Formula; Space group; Case; Functional; Remark; Result
CoNb2Sb; P2_1/m; -; DFT (LDA); -; "density of states within about 0.2 eV of the Fermi level 1.016 states/eV per atom; spin polarisation near the Fermi level -4.11 %; largest spin moment on one atom 0.452 μB"
I6SnTh; P-31c; -; r2SCAN+rVV10; -; "field gradient Vzz (Th) 0.24 ×10²¹ V/m²; field gradient's asymmetry (Th) 0.00; quadrupole coupling size (Th) 18.4 MHz; highest NQR line (Th) 5.51 MHz; field gradient Vzz (Sn) 0.29 ×10²¹ V/m²; field gradient's asymmetry (Sn) 0.00"
FeZn2(001) surface; I4_1/amd; thickness t = 10.9 Å; DFT (PBEsol); -; net magnetic moment 0.7 μB per atom
GaInO4Zn; P2/m; N–Sn complex (N(O)–Sn(In)), ordered alloy phase; DFT (r2SCAN); -; "lowest energy found relative to the nearest pair (charge 0, 3.98 Å apart) 0.29 eV; lowest energy found relative to the nearest pair (charge 0, 3.99 Å apart) 0.29 eV"
Au8GeMg2; Immm; -; DFT (r2SCAN); -; states at Fermi level with spin-orbit coupling 0.29 per eV per atom
C5H7N2O3PZn; P21/c; -; r2SCAN+rVV10; -; "hole mass (at 5° from [101]) 3.8 m_e; hole mass (along b) 6.3 m_e; hole mass (at 10° from [10−1]) 6.7 m_e"
Sc5ZrRh4; P4/mmm; -; DFT (r2SCAN); -; resistivity times mean free path along worst axis 28.5 ×10⁻¹⁶ Ω m²
K2Li2Se4Zr; C2/m; -; DFT (PBEsol); doubtful; "mean electronic relative permittivity 6.687; long-wavelength refractive index (mean over directions) 2.586"
CdGd2In2LaMg3; Amm2; -; DFT (r2SCAN); -; "states at the Fermi level per eV per atom of its element (La 5d) 0.67; states at the Fermi level per eV per atom of its element (La 4f) 0.072; states at the Fermi level per eV per atom of its element (Gd 5d) 0.66; states at the Fermi level per eV per atom of its element (Gd 4f) 0.028; states at the Fermi level per eV per atom of its element (Cd 4d) 0.004; states at the Fermi level per eV per atom of its element (In 5s) 0.008"
monoclinic ZrO2; P21/c; Ca on Zr's site next to Y on Zr's site; PBE0; -; binding energy (positive if they attract) (Ca_Zr(-2) + Y_Zr(-1) → Ca_Zr–Y_Zr(-3)) -0.31 eV
ordered Cd0.4Zn0.6S0.4Se0.6; Imm2; -; DFT (PBEsol); -; formation energy -0.7 eV per atom
Rh3W; P6_3/mmc; -; DFT (r2SCAN); -; "unscreened plasma energy of free electrons 4.53 eV; least unscreened plasma energy over polarisations 4.35 eV; lowest plasmon 10.47 eV; sunlight absorbed by an opaque piece 36 %; daylight through a 10 nm film 7 %; width of hyperbolic range 0.00 eV"
AlCoRuTi; F-43m; -; DFT (r2SCAN); -; net magnetic moment 0.0 μB per atom
IrNb5; Cmmm; -; DFT (r2SCAN); -; resistivity times mean free path along worst axis 15.9 ×10⁻¹⁶ Ω m²
amorphous 28.2Bi2O3·71.8TeO2; -; -; r2SCAN+rVV10; a learned potential made the glass; density 6.92 g/cm³
NiO9P3Tl; R3; -; r2SCAN+U shifted to the HSE06 gap; -; "onset of direct absorption at 1 per μm 6.02 eV; calculated onset above band gap 0.14 eV; onset of direct absorption at 10 per μm 6.78 eV; direct absorption at 589 nm 0.00 per μm; efficiency of an ideal solar cell 0.5 μm thick by direct absorption 0.0 %"
ordered Mg0.125Zn0.875Se; F-43m; Li substitutional on Mg, in the growth environment that most promotes this defect; r2SCAN with HSE06 band edges; -; formation energy with Fermi level in mid gap -0.01 eV
Bi3LaTe6; P2_1/m; Te self-interstitial; r2SCAN+rVV10 with HSE06 band edges; -; "zero phonon line (hole capture at charge +1) 0.58 eV; relaxation energy (hole capture at charge +1) 0.24 eV; mean phonon energy (hole capture at charge +1) 11 meV; lower bound on the Huang Rhys factor (hole capture at charge +1) 21.1; classical barrier to nonradiative capture (hole capture at charge +1) 0.12 eV; emission peak if radiative (hole capture at charge +1) 0.34 eV"
amorphous Si0.9Mg0.1O1.478N0.281; -; -; r2SCAN+rVV10; a learned potential made the glass; "electronic dielectric constant 2.55; static dielectric constant 5.40"
CdGeO3; R3c; with the lattice vectors of ZnGeO3; DFT (r2SCAN); -; "mean distance to the nearest neighbour 1.909 Å; mean distance from the Cd site to its 3 nearest neighbours 2.128 Å"
C2KO6Yb; C2/c; -; DFT (r2SCAN); -; "sizes of spin moments (with spin-orbit coupling, Yb) 0.84 μB; net spin moment (with spin-orbit coupling) 0.92 μB per formula unit"
Co2Ge2PdPt; Amm2; -; DFT (PBEsol); -; volume 13 Å³ per atom
DyO7Si2Tb; C2; -; DFT (r2SCAN); -; volume 13 Å³ per atom
Au4Ba2K; I-42d; -; DFT (r2SCAN); -; "density 8.00 g/cm³; energy above competing phases 95 meV/atom; cohesive energy 3.26 eV/atom; states at Fermi level 0.34 per eV per atom"
SrCa2H6; Immm; -; DFT (r2SCAN); -; "energy above hull 39 meV/atom; cohesive energy 2.85 eV/atom; density 2.23 g/cm³"
Ga2LaSc; P4/mmm; under uniaxial strain of +0.5% in the [001] direction; hybrid DFT (HSE06); -; lowest optical phonon at the zone centre (negative if imaginary) 85.40 cm⁻¹
Cu3AsTe4; P-43m; -; r2SCAN+rVV10; -; "density 6.17 g/cm³; energy above competing phases 21 meV/atom; cohesive energy 3.22 eV/atom; states at Fermi level 0.37 per eV per atom"
C2EuN2S2; C2/c; -; DFT (r2SCAN); -; "energy above hull 199 meV/atom; cohesive energy 5.24 eV/atom; density 3.45 g/cm³"
Cu2MnSe4; Imma; -; r2SCAN+SOC; -; spin magnetisation 0.23 T
BiInO8Ta2; P-1; -; DFT (r2SCAN); without LO-TO splitting; highest zone-center phonon frequency 872 cm⁻¹
Zn2Ga; I4/mmm; Cd substituting for Ga, 1 in 9; SevenNet-l3i5 (machine-learned potential); -; substitution energy 0.0 eV
BaBi4O36PbPdSi12Ti; P312; -; DFT (r2SCAN); -; volume 13 Å³ per atom